Simulation summary

crystal  space group  theory  remark  result
SrCeAsP  R3m, rhombohedral  HSE  -  computed minimum direct band gap 1.42 eV; computed SOC-corrected band gap 1.05 eV
LiRa3IrO6  C2/c, monoclinic  HSE  -  computed minimum direct band gap 1.64 eV
PrBO3  Pnma  GW (G0W0 from r2SCAN)  4f levels left out  computed minimum direct band gap 7.55 eV; QP weight at the VBM 0.79; QP renormalization factor Z_CBM 0.85
C6H5Cu2N5  P21/c, monoclinic  HSE  -  computed minimum direct band gap 3.01 eV; computed SOC-corrected band gap 2.99 eV